Calculated properties

PtLa$_2$Ge$_6$ [Amm2] (compare: mixture) was studied in DFT (PBEsol), where its volume in PBEsol equals 21.49 Å³ per atom and its formation energy in PBEsol equals -0.622 eV per atom. BCN [P3m1] was studied in HSE06 hybrid DFT, where its formation energy equals -0.75 eV/atom. Cu$_2$IBr [Pnma] was studied in HSE06 hybrid DFT, where its computed least direct gap equals 2.72 eV. Within r2SCAN meta-GGA, SnSrP [P4/nmm] is found to have a share of sunlight that a flat surface absorbs of 56 %, a plasmonic quality −ε1/ε2 at 633 nm of 0.00, a reflectance at 633 nm of 40 %, a transmittance of daylight through a film 10 nm thick of 43 %, a contrast of the reflectance between polarisations at 633 nm of 1 points and a ratio of the second-greatest to the greatest of the three principal plasma energies of 1.